First-principles data

## BaIrGa [P63/mmc]
r²SCAN results
quadrupole coupling size (Ga): 52.0 MHz
highest NQR line (Ga): 26.0 MHz

## MgTiSiO₅ [Cc]
r²SCAN results
quadrupole coupling size (Ti): 35.1 MHz
highest NQR line (Ti): 7.01 MHz
field gradient Vzz (Si): -1.19 ×10²¹ V/m²
field gradient's asymmetry (Si): 0.83

## intermetallic Ba₂Au₃ZnBi₄ [P4̄m2]
r2SCAN+rVV10 results
quadrupole coupling size (Zn): 4.32 MHz
highest NQR line (Zn): 1.30 MHz

## C₁₇H₁₃ClCuN₄O₄ [P1̄]
r2SCAN+rVV10 results
quadrupole coupling size (Cl): 8.91 MHz
highest NQR line (Cl): 4.78 MHz

## HfZr9In2 [P4/mmm]
r²SCAN results
quadrupole coupling size (In): 48.2 MHz
highest NQR line (In): 8.04 MHz

## Ta₂VB₆ (tantalum vanadium boride) [P6/mmm]
r²SCAN results
quadrupole coupling size (V): 1.41 MHz
highest NQR line (V): 0.301 MHz
field gradient Vzz (B): -0.25 ×10²¹ V/m²
field gradient's asymmetry (B): 0.40
quadrupole coupling size (B): 0.242 MHz
highest NQR line (B): 0.124 MHz

## Cu₂GaAlS₄ (copper gallium aluminum sulfide) [I4̄2m]
r²SCAN results
quadrupole coupling size (Ga): 6.31 MHz
highest NQR line (Ga): 3.15 MHz
field gradient Vzz (Al): 0.45 ×10²¹ V/m²
field gradient's asymmetry (Al): 0.00
quadrupole coupling size (Al): 1.61 MHz
highest NQR line (Al): 0.482 MHz

## BaCaS₂ (barium calcium sulfide) [P6₃/mmc]
r2SCAN+rVV10 results
quadrupole coupling size (Ca): 0.558 MHz
highest NQR line (Ca): 0.119 MHz
field gradient Vzz (S): -0.35 ×10²¹ V/m²
field gradient's asymmetry (S): 0.00
quadrupole coupling size (S): 0.579 MHz
highest NQR line (S): 0.290 MHz